DFT results

r²SCAN predicts that Ti3NbS6 in No. 148 has a nearest neighbours (Ti–S) of 2.45 Å and a nearest neighbours (Nb–S) of 2.50 Å.
r²SCAN predicts that NdOs2Si2 in No. 139 has a permittivity at 633 nm (ε1) of 2.4 and a permittivity at 633 nm (ε2) of 10.
LDA (VWN) gives SbNiF6 in No. 148 (P = 6 GPa) a density of states within about 0.2 eV of the Fermi level of 0.328 states/eV per atom, a spin polarisation near the Fermi level of -66.70 % and a largest spin moment on one atom of 1.430 μB.
r²SCAN gives a (10-12)-oriented ErCuGe surface in No. 186 (top layer Cu, then Ge and 2 Er) a work function of 3.64 eV.